Simulation summary

Hf13.4Ti9.9Ta8.6O68.1 glass by DFT-r2SCAN (remark: a learned potential made the glass) -> static dielectric constant 21.127
amorphous Ta93W7 oxide by DFT-r2SCAN (remark: a learned potential made the glass) -> static dielectric constant 19.524
PSe glass (atomic ratio P:Se = 12:88) by DFT-r2SCAN (remark: a learned potential made the glass) -> static dielectric constant 8.642
Y20.4Zr14.2Nb1.8O63.6 glass by DFT-r2SCAN (remark: a learned potential made the glass) -> static dielectric constant 21.2
Hf–La–O–N glass (35.5 at.% Hf, 3.5 at.% La, 30.5 at.% O and 30.5 at.% N) by DFT-r2SCAN (remark: a learned potential made the glass) -> static dielectric constant 26.6
amorphous Hf65Ta26Si9 oxide by DFT-r2SCAN (remark: a learned potential made the glass) -> static dielectric constant 17.354
amorphous In18Ge14Se68 by DFT-r2SCAN (remark: a learned potential made the glass) -> static dielectric constant 12.450
SnGeTeS glass (atomic ratio Sn:Ge:Te:S = 14:36:19:31) by DFT-r2SCAN (remark: a learned potential made the glass) -> static dielectric constant 28.3
amorphous Ge34As30Se36 by DFT-r2SCAN (remark: a learned potential made the glass) -> static dielectric constant 15.700
amorphous Ta44Hf32Y24 oxide by DFT-r2SCAN (remark: a learned potential made the glass) -> static dielectric constant 19.5
amorphous Pb50Ba20Bi10Te20 oxide by DFT-r2SCAN (remark: a learned potential made the glass) -> static dielectric constant 17.6
amorphous Sn42Ga35Zn23 oxide by DFT-r2SCAN (remark: a learned potential made the glass) -> static dielectric constant 13.381